First-principles data

We ran r²SCAN+rVV10 on Au2Hf in I4/mmm and found that its enthalpy of formation is -0.6 eV/atom.
When Al2CaLa2Ni4 in C2/m is calculated with DFT (r2SCAN), the calcium electric field gradient (Vzz) is -3.77 ×10²¹ V/m², the quadrupole asymmetry parameter for calcium is 0.17, the absolute value of eQV_zz/h at the calcium nucleus is 3.72 MHz, the highest ν_NQR(Ca) is 0.796 MHz, the lanthanum electric field gradient (Vzz) is 6.69 ×10²¹ V/m² and the quadrupole asymmetry parameter for lanthanum is 0.18.
When KBrF4 (potassium tetrafluorobromate(III)) in I4/mcm is calculated with DFT (r2SCAN), the potassium electric field gradient (Vzz) is 0.89 ×10²¹ V/m², the quadrupole asymmetry parameter for potassium is 0.00, the absolute value of eQV_zz/h at the potassium nucleus is 1.30 MHz, the highest ν_NQR(K) is 0.651 MHz, the bromine electric field gradient (Vzz) is -160 ×10²¹ V/m² and the quadrupole asymmetry parameter for bromine is 0.00.
We ran r²SCAN+U on BaFe2O8P2 in P1 (at 300 K) and found that its median group velocity of heat-carrying phonons along the direction of lowest thermal conductivity is 1.7 km/s and its median lifetime of phonons carrying heat along the worst-conducting direction is 7.5 ps.
When negative charge carriers (e⁻) in CaO6Ti2Zn in C2/c is calculated with HSE06 + SOC, the thermopower S with 1e+18 carriers/cm³ at 600 K is -782 uV/K, the thermopower S with 1e+19 carriers/cm³ at 600 K is -584 uV/K, the thermopower S with 1e+20 carriers/cm³ at 600 K is -385 uV/K and the thermopower S with 1e+21 carriers/cm³ at 600 K is -184 uV/K.
When CaMg3O4 in Cmmm is calculated with DFT (PBEsol), the total (electronic + ionic) dielectric constant is 13.
When ScZn6Zr in P-6m2 is calculated with DFT (r2SCAN), the real dielectric function ε1(633 nm) is -2.6 and the imaginary permittivity ε″ at 633 nm is 16.
We ran DFT (r2SCAN) on Co4S8Sn in F-43m and found that its total (electronic + ionic) dielectric constant is 14.